Simulation summary

1. PtAs₂(110) on RbGeI₃(110): r²SCAN+rVV10 with HSE06 band edges conduction-band offset (film minus the substrate) -0.93 eV
2. Dy₂O₂Te(101) on Si(111): r²SCAN+rVV10 with HSE06 band edges (remark: 4f levels left out) conduction-band offset (film minus the substrate) 0.473 eV
3. BeSe(110) on cubic ZnS(110): r²SCAN+rVV10 with HSE06 band edges (remark: this method missed its lab check) conduction-band offset (film minus the substrate) 0.34 eV
4. ZnTe(110) on PbTe(100): r²SCAN+rVV10 with HSE06 band edges conduction-band offset (film minus the substrate) 1.43 eV